Calculations on UHf3Se8 (C2/m) with r2SCAN+rVV10 yield a net moment of 0.00 μB per atom.
Calculations on selenium incorporated on the chlorine sublattice (Se(Cl)) in antiperovskite Na3OCl with r2SCAN with HSE06 band edges (remark: further charges may be stable) yield an emission width at 300 K (electron capture at charge 0) of 0.56 eV.
Calculations on holes in the valence band of BiInO3 (bismuth indate) (R3c) with r2SCAN + spin-orbit coupling yield a Seebeck coefficient at 900 K (doping 1e+18 per cm³) of 862 μV/K, a Seebeck coefficient at 900 K (doping 1e+19 per cm³) of 664 μV/K, a Seebeck coefficient at 900 K (doping 1e+20 per cm³) of 465 μV/K and a Seebeck coefficient at 900 K (doping 1e+21 per cm³) of 266 μV/K.
With r2SCAN+rVV10, we obtain for rock-salt tin telluride (Fm-3m) (remark: may be too low, without LO-TO splitting) a highest phonon frequency of 144 cm-1.
With DFT (r2SCAN), we obtain for CuMnZrS4 (Imma) a shear modulus of 28.9 GPa, a Young's modulus of 77.6 GPa, a Poisson ratio of 0.34, a density of 4.17 g/cm³, a hydrostatic bulk modulus of 81.6 GPa and a universal anisotropy index of 1.1.
Calculations on SrCa2AuN (P4/mmm) with DFT (r2SCAN) yield a mean Bader charge (Sr) of 1.33 e, a mean Bader charge (Ca) of 1.35 e, a mean Bader charge (Au) of -1.98 e and a mean Bader charge (N) of -2.05 e.
Calculations on Ba5Au (Cm) with DFT (r2SCAN) yield a states at the Fermi level of 0.51 per eV per atom.
Calculations on HgSb2 (Cmcm) with r2SCAN+rVV10 yield a width of hyperbolic range of 0.00 eV and a mean interband ε2 from 800 to 2500 nm of 32.
Calculations on Ni12Ge3Si (P4/mmm) with DFT (r2SCAN) yield an energy of formation of -0.29 eV per atom.
With PET-OMAD-S (machine-learned potential), we obtain for MgHgSi2P4 (I-4) an energy of formation of -0.26 eV per atom.
Calculations on Cd3Zn2Se2Te3 (Imm2) (under biaxial strain of -1% in the (010) plane) with hybrid DFT (HSE06) yield a lowest optical phonon at the zone centre (negative if imaginary) of 30.13 cm⁻¹.
Calculations on BaTe2O6 (Cmcm) with DFT (r2SCAN) yield an energy above hull of 0.0 meV/atom, a cohesive energy of 4.30 eV/atom, a density of 6.12 g/cm³ and a formation energy with spin-orbit coupling of -1.666 eV/atom.
Calculations on Cr2FeN (Cmcm) with DFT (r2SCAN) yield a plasma frequency of 3.04 eV, a rms Fermi velocity of 3.09 ×10⁵ m/s, a resistivity times mean free path of 16.9 ×10⁻¹⁶ Ω m², a lowest plasma frequency of 1.03 eV, a highest plasma frequency of 4.89 eV and a resistivity times mean free path along best axis of 6.73 ×10⁻¹⁶ Ω m².
With DFT (r2SCAN), we obtain for SrAg4Ga (Cmmm) a field gradient Vzz (Sr) of 3.99 ×10²¹ V/m², a field gradient's asymmetry (Sr) of 0.06, a quadrupole coupling size (Sr) of 29.4 MHz, a highest NQR line (Sr) of 4.90 MHz, a field gradient Vzz (Ga) of -1.99 ×10²¹ V/m² and a field gradient's asymmetry (Ga) of 0.24.
With DFT (r2SCAN), we obtain for YZnGe (P-6m2) a daylight through a 10 nm film of 25 %, a width of hyperbolic range of 0.00 eV and a mean interband ε2 from 800 to 2500 nm of 6.2.
With r2SCAN+rVV10, we obtain for LaRhBi2 (I4/mmm) a states at the Fermi level per eV per atom of its element (La 5d) of 0.60, a states at the Fermi level per eV per atom of its element (La 4f) of 0.11, a states at the Fermi level per eV per atom of its element (Rh 4d) of 0.82, a states at the Fermi level per eV per atom of its element (Bi 6s) of 0.027 and a states at the Fermi level per eV per atom of its element (Bi 6p) of 0.45.
With DFT (r2SCAN), we obtain for Sr3Ag2Sn4 (C2/m) an absorption of a small sphere in water (400 to 700 nm) of 13 μm²/μm³ and an absorption of a small sphere in water (700 to 1350 nm) of 6.9 μm²/μm³.
Calculations on chalcopyrite BeSnAs2 (I-42d) (temperature: 300) with derived from AMSET without the carriers' screening of phonons (r2SCAN's bands fitted to HSE06's, with spin-orbit coupling), and from the phonons' Boltzmann equation (r2SCAN+rVV10) yield a peak figure of merit with electrons at 600 K for the lattice scaled from 300 K of 0.14.
With DFT (r2SCAN), we obtain for Mg3Ir3Ga2B (P-62m) a states at Fermi level with spin-orbit coupling of 0.32 per eV per atom.
With PBEsol+DMFT, we obtain for NbIr (P4/mmm) a largest lasting moment of a d shell in the paramagnet of 0.088 μB, a largest instantaneous moment of a d shell of 1.714 μB and a mass enhancement of the quasiparticles of 1.073.
Calculations on Eu3RuO7 (Cmcm) with DFT (r2SCAN) yield a net moment of 0.00 μB per atom.
Calculations on BaCaAl4O8 (P-31m) with DFT (r2SCAN) yield a shear modulus of 61.0 GPa, a Young's modulus of 155 GPa, a Poisson ratio of 0.27, a density of 3.84 g/cm³, a hydrostatic bulk modulus of 111 GPa and a universal anisotropy index of 0.20.
Calculations on C10H8Br2CdCl2N2 (P21/c) with r2SCAN+rVV10 shifted to the HSE06 gap yield a refractive index at 589 nm (at 26° from a) of 1.66, a refractive index at 589 nm (along b) of 1.93 and a refractive index at 589 nm (at 25° from c) of 1.99.
Calculations on Zr3NbTi2Ge4 (Amm2) (under biaxial strain of -1.6% in the (100) plane) with PBEsol+DMFT yield a largest lasting moment of a d shell in the paramagnet of 0.303 μB, a largest instantaneous moment of a d shell of 1.744 μB and a mass enhancement of the quasiparticles of 1.157.
Calculations on Ba2ZnAl (R3m) with r2SCAN+rVV10 yield a layer thickness between outermost nuclei of 4.33 Å, a layer strain when freed of 2.2 %, a layer spacing in the crystal of 8.83 Å and a shortest contact between layers of 4.97 Å.
With r2SCAN with HSE06 band edges, we obtain for interstitial Ag in Rb2Ag4S3 (C2/m) (in the growth that favours it most) (remark: further charges may be stable) a formation energy with Fermi level in mid gap of 1.02 eV.
With DFT (r2SCAN), we obtain for YSc2Sn (P4/mmm) an interband ε2 (3 eV) of 8.8 and an interband ε2 (5 eV) of 12.
Calculations on ordered Zr0.5Ti0.5Br4 (P2) with HSE06+BSE yield a binding energy of the lowest direct exciton of 1.704 eV and an energy of the lowest bright exciton of 2.158 eV.
Calculations on C28H26FeN4O18 (P-1) with r2SCAN+rVV10 yield a spin polarisation of current of -97 %.
With hybrid DFT (HSE06), we obtain for diffusion of interstitial tungsten in LaAlO3 (lanthanum aluminate) (R-3c) (rhombohedral, q = +2, unpaired electrons: 2) (remark: If the spin changes on the way, to 0 unpaired electrons, the barrier in r2SCAN could be as low as 1.05 eV, or lower if opposite spins part; If the spin changes on the way, to 0 unpaired electrons, the barrier in HSE06 could be as low as 1.02 eV, or lower if opposite spins part) a migration barrier (along [1 2 -1]) of 1.48 eV.
Calculations on CaSn2Sb2 (R-3m) with r2SCAN+rVV10 yield a plasma frequency along a of 1.23 eV, a plasma frequency along b of 1.23 eV, a plasma frequency along c of 0.83 eV and a highest plasma frequency of any direction of 1.23 eV.
Calculations on Co3Ir (Pm-3m) with r2SCAN+DMFT at 600 K with a fixed double counting, paramagnetic, with an assumed rate for phonons (remark: with mostly assumed scattering) yield a resistivity at 600 K by DMFT of 19 μΩ cm and a Seebeck coefficient at 600 K by DMFT of 0.2 μV/K.